Calculations on tetragonal FeGa3 in P42/mnm, #136 (lattice parameters set to OsGa3 values) with GGA-PBEsol yield a calculated smallest direct gap of 0.691 eV.